formula & symmetry & case & method & remark & result \\
\hline
Co4Pt & I4/m & j: 1.26, double counting: fixed, bands: r2scan, kelvin: 600 & r2SCAN+DMFT at 600 K with J = 1.26 eV and a fixed double counting, paramagnetic & - & charge gap of the paramagnetic DMFT solution 0.0 eV; largest long-time local moment (z component, paramagnetic DMFT) 1.10 Bohr magnetons; largest instantaneous local magnetic moment along one axis from DMFT 1.768 Bohr magnetons \\
tetragonal Rb$_{4}$U$_{3}$Se$_{10}$ & I4/mmm & - & r2SCAN+rVV10 & - & mean atomic volume 33.6 Å^3/atom \\
amorphous hafnium tantalum oxide (Hf$_{0.51}$Ta$_{0.49}$O$_{2.245}$) & - & - & r2SCAN+rVV10 & a learned potential made the glass & Cahill-Pohl minimum thermal conductivity at 300 K 0.84 W/(m K); high-temperature limit of the Cahill-Pohl minimum thermal conductivity 0.92 W/(m K); longitudinal sound speed c$_{L}$ 4.41 km/s; transverse speed of sound 2.31 km/s \\
tetragonal AgCd$_{2}$InS$_{4}$ & I-42m & - & r2SCAN and r2SCAN+rVV10 & - & optical dielectric constant 5.99; ionic part of the relative permittivity 3.18; RI 2.45; birefringence magnitude 0.012; below-bandgap Fresnel reflectance 0.176; high-frequency polarizability α$_{∞}$ 29.4 Å³ per formula unit \\
Ti6AuGa5 & Immm & - & DFT-r2SCAN & - & formation enthalpy -0.52 eV atom⁻¹ \\
LaYZn2As2O2 & P4mm & at 300 K & DFT-r2SCAN & - & median heat-carrier MFP 17 nm; median speed of heat-carrying phonons 2.3 km/s; κ-weighted median phonon relaxation time 7.9 ps \\
tetragonal Ca$_{2}$MgAu$_{2}$ & P4/mbm & - & DFT-r2SCAN & - & L* (CIELAB colour) 90; color coordinate a* -3; CIELAB b* 7; CIE 1976 a,b chroma 8 \\
monoclinic LiPaSe$_{3}$ & C2/c & - & r2SCAN+rVV10 & - & average QTAIM charge of Li 0.91 e; average QTAIM charge of Pa 2.17 e; average QTAIM charge of Se -1.02 e \\